formula & space group & method & result \\
\hline
Be3Zn5S8 & P3m1 & PET-OMat-S (machine-learned potential) & unit cell volume (Z = 1) 289.0 Å³; volume per atom 18.06 Å³ \\
Cl₂CuRb & C2/m & optB88-vdW & unit cell volume (Z = 2) 318.2 Å³ \\
P₂Pt & C2/c & r²SCAN & unit cell volume (Z = 4) 202.3 Å³; volume per atom 16.86 Å³ \\
BiHfSc & P4/nmm & GGA-PBEsol & unit cell volume (Z = 2) 140.0 Å³ \\
CrF₆Na₄ & P4/mmm & r2SCAN+U & unit cell volume (11 atoms) 183.7 Å³ \\
K₁₅O₈ & F4̄3m & r²SCAN & unit cell volume 2046 Å³; number of atoms in the cell 92 \\
AsIn₈P₃Sb₄ & P3m1 & GGA-PBE & unit cell volume (16 atoms) 507.6 Å³; volume per atom 31.73 Å³ \\
Cd₂ClP & R3m & PBE+D3(BJ) & unit cell volume (hexagonal axes) 330.9 Å³; number of atoms in the cell 12 \\
Fe₇Ni & Pmmm & PET-OMat-S (machine-learned potential) & unit cell volume 92.11 Å³; number of formula units Z 1; volume per atom 11.51 Å³ \\
I₆PtSr & R3̄m & r2SCAN+D3(BJ) & unit cell volume (hexagonal axes) 1034 Å³; number of atoms in the cell 24 \\
K2AgVS4 & Fddd & GGA-PBEsol & unit cell volume (Z = 8) 1601 Å³; volume per atom 25.02 Å³ \\
ZnAlPO & Pca21 & GGA-PBEsol & unit cell volume (16 atoms) 245.9 Å³ \\